DFT results

hybrid DFT (HSE06) predicts that K$_{2}$NbSbO$_{6}$ (space group Fm$\bar{3}$m, #225) has a total magnetic moment per atom of 0.00 μB/atom.